Computed values

1. GdTiNbO$_{6}$ in No. 14: r2SCAN meta-GGA volume of the conventional unit cell (Z = 4) 431.3 Å³
2. CdAlB$_{4}$ in No. 191: GGA-PBEsol unit-cell volume (Z = 1) 57.86 Å³
3. LaAlO$_{3}$ in No. 74: GGA-PBEsol volume of the conventional unit cell (Z = 4) 216.6 Å³, volume per atom 10.83 Å³
4. NaScGe₂O₆ in C2/c: r2SCAN meta-GGA unit cell volume 497.2 Å³, number of atoms in the cell 40
5. ordered In$_{0.375}$Ga$_{0.625}$P$_{0.25}$As$_{0.75}$ in No. 160: HSE06 hybrid DFT unit cell volume (hexagonal axes) 1167 Å³, number of atoms in the cell 48
6. InGaAs2 in P4/mmm: MACE-MPA-0 (machine-learned potential) cell volume 85.71 Å³, number of formula units Z 1
7. Nb$_{2}$SiO$_{5}$ in No. 194: r2SCAN meta-GGA volume of the conventional unit cell (Z = 2) 173.9 Å³
8. CsAu4Sb2 in Pbam: r²SCAN+rVV10 unit cell volume (14 atoms) 377.7 Å³, volume per atom 26.98 Å³
9. Sr2Mg15Al2 in R-3m: r2SCAN meta-GGA unit cell volume (hexagonal axes) 1411 Å³, number of formula units Z 3, volume per atom 24.75 Å³
10. B2 MoW: r2SCAN meta-GGA unit cell volume 31.52 Å³, number of formula units Z 1, volume per atom 15.76 Å³
11. Ga$_{7}$NP$_{3}$As$_{3}$ in No. 160: GFN1-xTB (tight binding) unit cell volume (hexagonal axes, Z = 3) 913.3 Å³, volume per atom 21.75 Å³
12. TaRhAl5 in P4/mmm: AM05 conventional cell volume (7 atoms) 112.0 Å³
13. Sc$_{3}$GeTe$_{2}$ in No. 70: SevenNet-l3i5 (machine-learned potential) volume of the unit cell 2374 Å³, number of formula units Z 16
14. Ba2SrRuO6 in Fm-3m: PET-OMat-S (machine-learned potential) unit cell volume 642.7 Å³, number of formula units Z 4, volume per atom 16.07 Å³
15. LaNi$_{2}$Ge$_{2}$ in No. 139: MACE-MPA-0 (machine-learned potential) cell volume 175.4 Å³, number of formula units Z 2
16. Li3Ga in Fm-3m: r2SCAN meta-GGA unit-cell volume (Z = 4) 254.7 Å³
17. NH$_{4}$CuPO$_{4}$·H$_{2}$O in No. 31: r²SCAN+rVV10 volume of the conventional unit cell 231.3 Å³, number of formula units Z 2
18. B2 PtAl in No. 221: r2SCAN meta-GGA volume of the unit cell 28.80 Å³, number of formula units Z 1
19. Al2Cl5F in I4/mmm: GGA-PBEsol cell volume 356.0 Å³, number of formula units Z 2, volume per atom 22.25 Å³
20. ordered FeSn$_{0.5}$Si$_{0.5}$ in No. 187: PET-OMat-S (machine-learned potential) volume of the conventional unit cell 184.8 Å³, number of atoms in the cell 12, volume per atom 15.40 Å³
21. cubic antiperovskite Ca$_{3}$GeO in No. 221: PET-MAD-S 1.6 (machine-learned potential) unit cell volume 104.2 Å³, number of atoms in the cell 5
22. SrRhAl$_{6}$ in No. 123: r2SCAN meta-GGA unit cell volume 157.8 Å³, number of formula units Z 1
23. Mo$_{2}$S$_{3}$ in No. 11: optB88-vdW volume of the unit cell (10 atoms) 167.7 Å³
24. VNbCSi in No. 160: r2SCAN meta-GGA unit cell volume (hexagonal axes, Z = 3) 154.4 Å³
25. CdHg$_{3}$Te$_{4}$ in No. 160: GGA-PBEsol volume of the conventional unit cell (hexagonal axes) 826.2 Å³, number of formula units Z 3
26. 4H-Ge in No. 194: optPBE-vdW unit cell volume 192.7 Å³, number of atoms in the cell 8, volume per atom 24.09 Å³
27. La$_{5}$Pb$_{3}$ in No. 193: r2SCAN meta-GGA conventional cell volume 569.1 Å³, number of formula units Z 2
28. Ca$_{2}$SiO$_{4}$ in No. 164: r2SCAN meta-GGA cell volume 194.9 Å³, number of formula units Z 2, volume per atom 13.92 Å³
29. Cu6Mn9O20 in P-1: r²SCAN+U cell volume (Z = 2) 728.7 Å³, volume per atom 10.41 Å³
30. Tb$_{4}$GaSbS$_{9}$ in No. 41: revPBE+D3 volume of the unit cell (Z = 8) 2531 Å³
31. NiRh in P4/mmm: r2SCAN meta-GGA cell volume V (2 atoms) 24.92 Å³, volume per atom 12.46 Å³
32. Bi$_{13}$O$_{20}$ in No. 146: r2SCAN meta-GGA unit cell volume (hexagonal axes, Z = 6) 3293 Å³